Computed values

Nb6BaO16 (space group Amm2, No. 38) was studied in r2SCANh, where its volume of the unit cell equals 601.7 Å³ and its number of atoms in the cell equals 46.
SnHgCu2S2Te2 (space group Fmm2, No. 42) was studied in HISS, where its volume of the unit cell equals 816.7 Å³ and its number of formula units Z equals 4.
Within PBEsol, Sn4Ge3Pb3 (space group R3m, No. 160) is found to have a volume of the unit cell (hexagonal axes) of 988.5 Å³ and a number of atoms in the cell of 30.
Pu2ONBr (space group C2/m, No. 12) was studied in r2SCAN, where its volume of the unit cell (Z = 4) equals 411.8 Å³ and its volume per atom equals 20.59 Å³.
Fe2MoHfSb2 (space group R3m, No. 160) was studied in PET-OMAD-S (machine-learned potential), where its volume of the unit cell (hexagonal axes, 18 atoms) equals 309.8 Å³.
Within r2SCAN+U, CoO (cobalt monoxide) (space group P42/mmc, No. 131) is found to have a volume of the unit cell of 237.2 Å³ and a number of atoms in the cell of 20.
Sb2HCl5 (space group Pm, No. 6) was studied in r2SCAN+D4, where its volume of the unit cell equals 231.1 Å³, its number of formula units Z equals 1 and its volume per atom equals 28.89 Å³.
KScF4 (space group P2/c) was studied in r2SCAN, where its volume of the unit cell equals 201.4 Å³ and its number of atoms in the cell equals 12.
Within rev-vdW-DF2, TaSn3Se8 (space group C2/m) is found to have a volume of the unit cell (24 atoms) of 624.8 Å³.
Within rVV10, CSe2 (carbon diselenide) (space group Pbcn, No. 60) is found to have a volume of the unit cell of 342.6 Å³ and a number of formula units Z of 4.
Cr3V2Si (space group P-1, No. 2) was studied in r2SCAN, where its volume of the unit cell equals 976.6 Å³ and its number of formula units Z equals 13.
Ti2NiCN2 (space group P3m1) was studied in PBEsol, where its volume of the unit cell (6 atoms) equals 58.72 Å³.
BiK3O4 (space group P-1, No. 2) was studied in r2SCAN+rVV10, where its volume of the unit cell equals 295.5 Å³, its number of formula units Z equals 2 and its volume per atom equals 18.47 Å³.
Sc2O (space group P63mc, No. 186) was studied in MS-PBEl, where its volume of the unit cell equals 95.67 Å³, its number of atoms in the cell equals 6 and its volume per atom equals 15.95 Å³.
PdPtSi2 (space group Pmc21, No. 26) was studied in SevenNet-0 (machine-learned potential), where its volume of the unit cell equals 122.3 Å³ and its number of formula units Z equals 2.
alpha-Zn2BaAs2 (space group Pnma, No. 62) was studied in PBE, where its volume of the unit cell equals 474.6 Å³ and its number of atoms in the cell equals 20.